Calculated properties

crystal; space group; system; theory; remark; result
BiOBr monolayer/TiS2; -; -; r²SCAN+rVV10 with HSE06 band edges; this method failed a lab check: a barrier's change between two contacts, against spectra; hole barrier 2.062 eV
Rh8Ni; I4/mmm; -; r²SCAN; -; states at the Fermi level 1.36 per eV per atom
AlKGe; P-6m2; -; LDA; doubtful: the gap is so narrow that the bands may be inverted; hole mass (harmonic mean over directions) 0.418 m_e
LuLaO3; R-3; -; r²SCAN; -; "electron Frohlich coupling 2.21; electron polaron binding 152 meV; electron polaron mass 1.0 m_e; hole Frohlich coupling 3.84; hole polaron binding 269 meV; mean longitudinal polar phonon 67 meV"
RuW4Nb2Ta; R-3m; -; GAM; -; formation energy 0.00 eV per atom
Sn2CrO6; P-31m; -; r²SCAN+U+rVV10; -; volume 11.0 Å³ per atom
tetragonal ZnGa2Te4(100) with a cubic Pt(100) overlayer; -; -; r²SCAN+rVV10; this method failed a lab check: work of separation; work of separation 2.61 J/m²
Au2Pd9Y; P4/mmm; -; r²SCAN; -; "unscreened plasma energy of free electrons 4.38 eV; least unscreened plasma energy over polarisations 4.13 eV; plasmonic quality −ε1/ε2 at 633 nm 0.52; sunlight absorbed by an opaque piece 35 %; daylight through a 10 nm film 29 %; width of hyperbolic range 0.00 eV"
Ga2Ir2NiFeTi2; P-4m2; -; r²SCAN; -; "elastic constant (C11) 328 GPa; elastic constant (C12) 91.3 GPa; elastic constant (C13) 174 GPa; elastic constant (C33) 259 GPa; elastic constant (C44) 112 GPa; elastic constant (C66) 11.3 GPa"
Mg7Ba6F26; Immm; (011)-oriented surface, outermost layer BaF2, subsurface F, BaF2 and Mg, from the bulk band edges; r²SCAN; -; surface ionization energy 7.43 eV
InYN2; Pna21; -; a photodiode's simulation (drift-diffusion, with HSE06's gap and AMSET on r²SCAN's bands); -; "photodiode bandwidth 5.85 GHz; bandwidth-efficiency product 5.85 GHz; saturation current density 412.8 A/cm²; quantum efficiency at 248 nm 100 %"
CoCaSr; C2/m; -; r²SCAN+rVV10; metallic, and in good metals electrons carry most of the heat; "bulk over shear modulus 1.82; longitudinal sound speed 3.25 km/s; transverse sound speed 1.83 km/s; mean sound speed 2.04 km/s; Debye temperature 187 K; minimum lattice thermal conductivity 0.37 W/(m K)"
PuTl2I2Br4; Immm; -; r²SCAN+rVV10 shifted to the HSE06 gap; -; "refractive index at long wavelengths 2.18; electronic permittivity 4.77; refractive index at 589 nm 2.36; birefringence at long wavelengths 0.088; birefringence at 589 nm 0.255; onset of direct absorption at 1 per μm 1.65 eV"
SmMnSe2O6Cl; P-1; -; r²SCAN+U; -; "elastic constant (C24) -0.7 GPa; elastic constant (C25) 0.0 GPa; elastic constant (C26) -2.0 GPa; elastic constant (C34) -4.2 GPa; elastic constant (C35) 1.8 GPa; elastic constant (C36) 2.4 GPa"
Al3Ga4Mg; Pmma; -; r²SCAN; -; "colour CIELAB (L*) 97; colour CIELAB (a*) 0.00; colour CIELAB (b*) 0.00; colour CIELAB (C*) 0.00"
AcSm2K3Te6; C2/m; -; r²SCAN+rVV10; -; "nearest neighbours (Sm–Te) 3.16 Å; nearest neighbours (Ac–Te) 3.30 Å; nearest neighbours (K–Te) 3.43 Å"